Computed values

When Hf3TaCN3 (Pm-3m) is calculated with PBEsol, the unit-cell volume (8 atoms) is 90.38 Å³.
We ran r2SCAN+rVV10 on LiCaAl(OH)6 (P1) and found that its unit-cell volume (15 atoms) is 118.7 Å³ and its volume per atom is 7.910 Å³.